Simulation summary

HSE06 gives hydrogen on the oxygen site (H$_\text{O}$) in glassy Ta–O (28.6 at.% Ta and 71.4 at.% O) (remark: this method missed its lab check; a learned potential made the glass) a standard deviation of the site distribution of vertical levels for the 0 to +1 transition, referenced to the valence band top of 0.47 eV.

HSE06 gives Co on Si's site in amorphous Si4O5N2 (remark: this method missed its lab check in oxides; a learned potential made the glass; HSE06 spreads holes too much in silica) a standard deviation of the site distribution of vertical levels for the 0 to -1 transition, referenced to the valence band top of 0.53 eV, a standard deviation of the site distribution of vertical levels for the -1 to -2 transition, referenced to the valence band top of 0.42 eV and a standard deviation of the site distribution of vertical levels for the -2 to -1 transition, referenced to the valence band top of 0.49 eV.